First-principles data

Task: estimate the DFT-r2SCAN result for MgRuSi (#69).
Answer: plasma frequency 1.49 eV, rms Fermi velocity 4.09 ×10⁵ m/s, resistivity times mean free path 112 ×10⁻¹⁶ Ω m², lowest plasma frequency 0.97 eV, highest plasma frequency 2.07 eV and resistivity times mean free path along best axis 69.7 ×10⁻¹⁶ Ω m²

Q: What does DFT-r2SCAN give for AlLaPt4Sc2 (#166)?
A: The plasma frequency is 2.93 eV, the rms Fermi velocity is 2.83 ×10⁵ m/s, the resistivity times mean free path is 18.5 ×10⁻¹⁶ Ω m², the lowest plasma frequency is 2.91 eV, the highest plasma frequency is 2.98 eV and the resistivity times mean free path along best axis is 16.0 ×10⁻¹⁶ Ω m².

Q: What does DFT-r2SCAN give for GaMnV (#194)?
A: The plasma frequency is 3.99 eV, the rms Fermi velocity is 3.86 ×10⁵ m/s, the resistivity times mean free path is 13.4 ×10⁻¹⁶ Ω m², the lowest plasma frequency is 3.45 eV, the highest plasma frequency is 4.91 eV and the resistivity times mean free path along best axis is 9.53 ×10⁻¹⁶ Ω m².

Q: What does DFT-r2SCAN give for Cu2P4Sr3 (#12)?
A: The plasma frequency is 1.82 eV, the rms Fermi velocity is 4.81 ×10⁵ m/s, the resistivity times mean free path is 80.8 ×10⁻¹⁶ Ω m², the lowest plasma frequency is 0.76 eV, the highest plasma frequency is 2.63 eV and the resistivity times mean free path along best axis is 47.1 ×10⁻¹⁶ Ω m².

Task: estimate the DFT-r2SCAN result for ordered Sr0.5Ca0.5Au2Zn (#166).
Answer: plasma frequency 5.97 eV, rms Fermi velocity 9.10 ×10⁵ m/s, resistivity times mean free path 13.7 ×10⁻¹⁶ Ω m², lowest plasma frequency 3.41 eV, highest plasma frequency 6.90 eV and resistivity times mean free path along best axis 10.6 ×10⁻¹⁶ Ω m²

Task: estimate the DFT-r2SCAN result for Au4InSc (#12).
Answer: plasma frequency 4.95 eV, rms Fermi velocity 7.42 ×10⁵ m/s, resistivity times mean free path 15.5 ×10⁻¹⁶ Ω m², lowest plasma frequency 4.72 eV, highest plasma frequency 5.31 eV and resistivity times mean free path along best axis 13.3 ×10⁻¹⁶ Ω m²

Q: What does DFT-r2SCAN give for SiSn2Zr6 (#189)?
A: The plasma frequency is 2.66 eV, the rms Fermi velocity is 4.00 ×10⁵ m/s, the resistivity times mean free path is 28.0 ×10⁻¹⁶ Ω m², the lowest plasma frequency is 1.60 eV, the highest plasma frequency is 4.01 eV and the resistivity times mean free path along best axis is 12.1 ×10⁻¹⁶ Ω m².

Q: What does DFT-r2SCAN give for Au6CaSn (#2)?
A: The plasma frequency is 5.39 eV, the rms Fermi velocity is 8.51 ×10⁵ m/s, the resistivity times mean free path is 15.1 ×10⁻¹⁶ Ω m², the lowest plasma frequency is 4.46 eV, the highest plasma frequency is 6.05 eV and the resistivity times mean free path along best axis is 12.1 ×10⁻¹⁶ Ω m².

Task: estimate the DFT-r2SCAN result for Hf3NNb (#221).
Answer: plasma frequency 4.63 eV, rms Fermi velocity 5.32 ×10⁵ m/s and resistivity times mean free path 12.3 ×10⁻¹⁶ Ω m²

Task: estimate the DFT-r2SCAN result for Al16Pd7Sc6 (#225).
Answer: plasma frequency 2.43 eV, rms Fermi velocity 2.76 ×10⁵ m/s, resistivity times mean free path 27.4 ×10⁻¹⁶ Ω m² and spin polarisation of current -11 %

Q: What does DFT-r2SCAN give for Cs2Ni2S4U (#12)?
A: The plasma frequency is 1.25 eV, the rms Fermi velocity is 1.89 ×10⁵ m/s, the resistivity times mean free path is 62.1 ×10⁻¹⁶ Ω m², the lowest plasma frequency is 0.33 eV, the highest plasma frequency is 1.93 eV and the resistivity times mean free path along best axis is 28.0 ×10⁻¹⁶ Ω m².

Q: What does DFT-r2SCAN give for CrV4Se8 (F-43m)?
A: The plasma frequency is 1.09 eV, the rms Fermi velocity is 1.15 ×10⁵ m/s, the resistivity times mean free path is 52.2 ×10⁻¹⁶ Ω m² and the spin polarisation of current is 100 %.

Task: estimate the DFT-r2SCAN result for Mg3ScY2 (#123).
Answer: plasma frequency 3.56 eV, rms Fermi velocity 3.80 ×10⁵ m/s, resistivity times mean free path 16.3 ×10⁻¹⁶ Ω m², lowest plasma frequency 3.55 eV, highest plasma frequency 3.57 eV and resistivity times mean free path along best axis 16.3 ×10⁻¹⁶ Ω m²

Q: What does DFT-r2SCAN give for Al3Ir2NiTi2Zr (#38)?
A: The plasma frequency is 1.53 eV, the rms Fermi velocity is 2.85 ×10⁵ m/s, the resistivity times mean free path is 62.2 ×10⁻¹⁶ Ω m², the lowest plasma frequency is 0.75 eV, the highest plasma frequency is 2.29 eV and the resistivity times mean free path along best axis is 28.3 ×10⁻¹⁶ Ω m².

Task: estimate the DFT-r2SCAN result for AlNi6Zn2 (#189).
Answer: plasma frequency 5.01 eV, rms Fermi velocity 4.36 ×10⁵ m/s, resistivity times mean free path 8.77 ×10⁻¹⁶ Ω m², lowest plasma frequency 4.34 eV, highest plasma frequency 6.14 eV and resistivity times mean free path along best axis 5.24 ×10⁻¹⁶ Ω m²

Task: estimate the DFT-r2SCAN result for C3Nb4Sc2Sn3 (#15).
Answer: plasma frequency 3.30 eV, rms Fermi velocity 3.91 ×10⁵ m/s, resistivity times mean free path 19.7 ×10⁻¹⁶ Ω m², lowest plasma frequency 2.05 eV, highest plasma frequency 3.78 eV and resistivity times mean free path along best axis 15.7 ×10⁻¹⁶ Ω m²

Q: What does DFT-r2SCAN give for GaPdSn (#216)?
A: The plasma frequency is 7.63 eV, the rms Fermi velocity is 11.6 ×10⁵ m/s and the resistivity times mean free path is 10.4 ×10⁻¹⁶ Ω m².

Q: What does DFT-r2SCAN give for Ag5AlAu2 (#55)?
A: The plasma frequency is 6.78 eV, the rms Fermi velocity is 11.2 ×10⁵ m/s, the resistivity times mean free path is 12.5 ×10⁻¹⁶ Ω m², the lowest plasma frequency is 6.29 eV, the highest plasma frequency is 7.35 eV and the resistivity times mean free path along best axis is 10.7 ×10⁻¹⁶ Ω m².

Task: estimate the r2SCAN+rVV10 result for Ba2LaS4Sr (#10).
Answer: plasma frequency 3.15 eV, rms Fermi velocity 6.52 ×10⁵ m/s, resistivity times mean free path 32.5 ×10⁻¹⁶ Ω m², lowest plasma frequency 2.94 eV, highest plasma frequency 3.26 eV and resistivity times mean free path along best axis 30.3 ×10⁻¹⁶ Ω m²

Q: What does DFT-r2SCAN give for GaPdSr4 (#15)?
A: The plasma frequency is 1.83 eV, the rms Fermi velocity is 2.89 ×10⁵ m/s, the resistivity times mean free path is 45.7 ×10⁻¹⁶ Ω m², the lowest plasma frequency is 1.71 eV, the highest plasma frequency is 1.97 eV and the resistivity times mean free path along best axis is 40.9 ×10⁻¹⁶ Ω m².

Task: estimate the DFT-r2SCAN result for CoNaNbS3 (#11).
Answer: plasma frequency 0.64 eV, rms Fermi velocity 1.35 ×10⁵ m/s, resistivity times mean free path 194 ×10⁻¹⁶ Ω m², lowest plasma frequency 0.15 eV, highest plasma frequency 1.07 eV and resistivity times mean free path along best axis 72.1 ×10⁻¹⁶ Ω m²

Q: What does DFT-r2SCAN give for CaGa2MgZn2 (#164)?
A: The plasma frequency is 5.20 eV, the rms Fermi velocity is 8.21 ×10⁵ m/s, the resistivity times mean free path is 15.8 ×10⁻¹⁶ Ω m², the lowest plasma frequency is 5.07 eV, the highest plasma frequency is 5.26 eV and the resistivity times mean free path along best axis is 15.5 ×10⁻¹⁶ Ω m².

Q: What does DFT-r2SCAN give for CrAu8 (I4/mmm)?
A: The plasma frequency is 6.01 eV, the rms Fermi velocity is 9.06 ×10⁵ m/s, the resistivity times mean free path is 13.1 ×10⁻¹⁶ Ω m², the lowest plasma frequency is 5.92 eV, the highest plasma frequency is 6.18 eV and the resistivity times mean free path along best axis is 12.8 ×10⁻¹⁶ Ω m².

Task: estimate the DFT-r2SCAN result for Pt9SnZn2 (#123).
Answer: plasma frequency 4.44 eV, rms Fermi velocity 4.03 ×10⁵ m/s, resistivity times mean free path 10.9 ×10⁻¹⁶ Ω m², lowest plasma frequency 3.60 eV, highest plasma frequency 4.80 eV and resistivity times mean free path along best axis 9.32 ×10⁻¹⁶ Ω m²